First-principles data

Ag2CoNb4 (Cmmm) | SOGGA11 | unit-cell volume 236.9 Å³ | number of formula units Z 2
LuRbTe2 (P63/mmc) | PET-MAD-S 1.6 (machine-learned potential) | unit cell volume (8 atoms) 287.1 Å³
Ca3AsSb (Pm-3m) | DFT-PBEsol | conventional cell volume (5 atoms) 158.8 Å³
NbCu2Pt (P4/mmm) | TM | unit cell volume 56.52 Å³ | number of atoms in the cell 4